Computed values

| compound | space group | system | functional | remark | result |
|---|---|---|---|---|---|
| neodymium hexaboride (111)/silver selenate (001) interface | - | - | r2SCAN+rVV10 with HSE06 band edges | this method failed a lab check: a barrier's change between two metals on one substrate; 4f levels left out | Schottky barrier height for electrons 0.119 eV; Schottky barrier height for holes 1.92 eV |
| WRu3 | Pm-3m | - | r2SCAN | - | R(450 nm) 66 %; R(550 nm) 67 %; R(633 nm) 67 %; R(650 nm) 67 % |
| Pd4PtBi | No. 12 | - | r2SCAN | - | lightness (L*) 84; color coordinate a* -1; CIE b* 4; C* 4 |
| ZnGe2F6 | C2/c | - | r2SCAN+rVV10 | - | CBM effective mass 2.20 m_e |
| Cu3Ga3Te4Se2 | No. 5 | V_Te defect, Wyckoff 4c, x = 0.17, y = 0.26, z = 0.17, in the chemical potential limit that most favors the defect | r2SCAN+rVV10 with HSE06 band edges | further charges may be stable | energy of formation for net charge 0 with the electron chemical potential at the VBM 2.19 eV; energy of formation for net charge -1 with the electron chemical potential at the VBM 3.15 eV; energy of formation for net charge -2 with the electron chemical potential at the VBM 3.96 eV |
| Cu2GaTaSe4 | P1 | - | the learned potential PET-MAD, at its own relaxed structure and not DFT's | - | MLIP-relaxed volume 26.10 Å³/atom; MLFF-predicted E_form after MLFF relaxation -0.499 eV atom⁻¹; formation energy with respect to competing phases, with relaxations and energies from the same ML interatomic potential 146 meV/atom |
| CoNi7 | Fm-3m | - | EAM (force field) | - | longitudinal wave velocity of the polycrystalline aggregate 5.702 km s⁻¹; transverse elastic wave velocity in the polycrystal 3.043 km s⁻¹; elastic-constant Debye temperature TD 456.0 K |
| Zr2SSe3 | Pmn21 | sheet, 4 layers | rVV10 | - | cleaving energy 0.38 J m⁻² |